First-principles data

Q: What does WC give for PtAg3 (space group No. 139)?
A: The average DOS within approximately ±0.2 eV of the Fermi level is 0.293 states/eV per atom and the avg. Fermi velocity v_F is 9.307 10⁵ m/s.

Q: What does DFT-PBEsol give for Au6Pd (space group No. 123)?
A: The average DOS within approximately ±0.2 eV of the Fermi level is 0.310 states/eV per atom, the isotropic shear modulus μ (Hill approximation) is 36.08 GPa, the VRH Young's modulus is 100.4 GPa, the C11 is 179.6 GPa, the C12 is 146.1 GPa and the C13 is 138.4 GPa.

Q: What does vdW-DF2 give for CdZn2WAs4 (space group I-42m) (on the lattice of MgZn2WAs4)?
A: The average DOS within approximately ±0.2 eV of the Fermi level is 0.262 states/eV per atom.

Task: estimate the DFT (r2SCAN) result for Y2ScIrAl3Sn2 (space group No. 38) (on the lattice of Y2ScIrGa3Sn2).
Answer: average DOS within approximately ±0.2 eV of the Fermi level 0.268 states/eV per atom

Task: estimate the r²SCAN+rVV10 result for Cd2PbZnSTe3 (space group No. 38) (on the lattice of Cd2HgZnSTe3).
Answer: average DOS within approximately ±0.2 eV of the Fermi level 0.240 states/eV per atom

Q: What does r²SCAN+SOC give for a RuRh2Pt(100) slab (space group No. 139) (3.8 Å film)?
A: The average DOS within approximately ±0.2 eV of the Fermi level is 1.766 states/eV per atom.

Task: estimate the LDA+SOC result for AlTe (space group No. 225) (-1.5% uniaxial strain along [001]).
Answer: average DOS within approximately ±0.2 eV of the Fermi level 0.450 states/eV per atom and avg. Fermi velocity v_F 9.609 10⁵ m/s

Q: What does HSE12s+SOC give for V5W2 (space group No. 166)?
A: The average DOS within approximately ±0.2 eV of the Fermi level is 0.995 states/eV per atom.